[r²SCAN] Au3SnP7 (P21/m), (010) facet, a half-occupied layer of AuSnP termination above Au: work function φ = 4.7 eV
[r²SCAN] Y3Ag3Ga8 (Immm), (011) facet, a half-occupied layer of Ga termination above Ga and Y: work function φ = 4.2 eV
[r²SCAN] FeCo3Al2 (P-3m1), (11-20) surface: work function φ = 4.8 eV
[r²SCAN] Fe3Ni (Cmmm), (100) facet: work function φ = 4.1 eV
[r²SCAN] TaIrSi (Pnma), (100) facet, a half-occupied layer of Ta termination above Ir: work function φ = 4.2 eV
[r2SCAN+rVV10] Ba14Cu2In4N7 (P2/m), (012) surface, ending in BaCuN2 over Ba: work function φ = 2.1 eV
[r²SCAN] Bi2Cu2O2TeSe (P4mm), (102) facet, Cu termination above O and Se: work function φ = 4.0 eV
[r²SCAN] gamma-elemental iron, (111) facet: work function φ = 4.8 eV; vs experiment: Fe (γ, Fm-3m): work function = 4.31 eV (thermionic)